When NbWGe (P-62m) is calculated with DFT (r2SCAN), the volume of the unit cell (9 atoms) is 144.4 Å³ and the volume per atom is 16.04 Å³. We ran DFT (PBE) on Ni2Zn3Si (Fd-3m, cubic) and found that its volume of the unit cell (Z = 16) is 1232 Å³. We ran DFT (r2SCAN) on nickel monosilicide (P6_3/mmc, hexagonal) and found that its volume of the unit cell is 60.30 Å³ and its number of formula units Z is 2. We ran DFT (LDA) on Cu3ZnTe4 (P-43m, cubic) and found that its volume of the unit cell is 174.8 Å³ and its number of atoms in the cell is 8.